DFT results

| Formula | Symmetry | Functional | Result |
|---|---|---|---|
| RhPd14Ga | Amm2 | r²SCAN | magnetisation 0.26 T; spin polarisation at Fermi level -54 % |
| CuMnAsO6 | P-31c | r2SCAN+U | magnetisation 0.14 T; spin polarisation at Fermi level 100 % |
| ordered Ta0.5Nb0.5Ni7 | P4/mmm | r²SCAN | magnetisation 0.31 T; spin polarisation at Fermi level -81 % |
| BaRhBiSb | P4/nmm | r2SCAN+rVV10 | magnetisation 0.031 T; spin polarisation at Fermi level -8 % |
| TiAg2Zn4 | Cmmm | r²SCAN | magnetisation 0.11 T; spin polarisation at Fermi level 13 % |
| Na4Bi3VSe8 | R-3m | r2SCAN+rVV10 | magnetisation 0.058 T |
| Co4Ir | Imma | r²SCAN | magnetisation 1.67 T; spin polarisation at Fermi level -64 % |
| TlCaTiCl6 | C2/c | r2SCAN+U+rVV10 | magnetisation 0.044 T |
| Sr3Pd16O32 | P-1 | r²SCAN | magnetisation 0.11 T; spin polarisation at Fermi level 83 % |
| V4O7 (tetravanadium heptoxide) | P-1 | r2SCAN+U | magnetisation 0.63 T |
| V2Ag3Sb4 | P63/mmc | r²SCAN | magnetisation 0.002 T; spin polarisation at Fermi level 2 % |
| RbTl2TiCl6 | P-1 | r2SCAN+U+rVV10 | magnetisation 0.039 T |